tetragonal Co₂TbB₂ (No. 139); DFT (PBEsol) (remark: not the ground state); volume of the conventional unit cell (10 atoms): 112.8 Å³; volume per atom: 11.28 Å³
tetragonal Au₃Hf₂Mg (No. 123); HSE06 hybrid DFT; cell volume V: 113.4 Å³; number of formula units Z: 1
trigonal Mg₂SrP₂ (No. 164); PET-MAD-S 1.6+D3(BJ) (machine-learned potential); unit cell volume: 113.8 Å³; number of formula units Z: 1
trigonal CuScS₂ (No. 156); vdW-DF2; cell volume (4 atoms): 79.61 Å³; volume per atom: 19.90 Å³
monoclinic CuCdSe₂O₆ (No. 14); r2SCANh; cell volume V: 568.4 Å³; number of formula units Z: 4
monoclinic BiAg₅Se₄ (No. 10); r2SCAN+D4; unit cell volume (10 atoms): 224.4 Å³
monoclinic HgCd₄S₂Se₃ (No. 8); DFT (PBEsol); unit cell volume: 539.0 Å³; number of formula units Z: 2
trigonal Al₂YN₃ (No. 164); DFT (PBE); cell volume V (Z = 1): 63.08 Å³
cubic lanthanum cobaltite (No. 221); WC; volume of the unit cell (Z = 1): 54.48 Å³
B20 ruthenium monosilicide; PET-MAD-S 1.6 (machine-learned potential); volume of the unit cell (Z = 4): 104.9 Å³
Ga3B2NP4 (R3m); r2SCAN meta-GGA; cell volume (hexagonal axes): 446.6 Å³; number of formula units Z: 3; volume per atom: 14.89 Å³
monoclinic SnGeO₄ (No. 14); DFT (PBEsol); volume of the conventional unit cell: 118.6 Å³; number of atoms in the cell: 12; volume per atom: 9.885 Å³
Cd2Sn2AsP3 (C2); DFT (PBE); unit-cell volume (16 atoms): 431.1 Å³; volume per atom: 26.94 Å³
Zn2GaSbSe2 (Imm2); r2SCAN meta-GGA; cell volume V (12 atoms): 298.4 Å³
rhombohedral AlBe₄Cr (No. 160); DFT (PBEsol); unit cell volume (hexagonal axes, 54 atoms): 504.9 Å³
cubic Pd (palladium) (No. 227); DFT-LDA; unit cell volume (24 atoms): 359.8 Å³; volume per atom: 14.99 Å³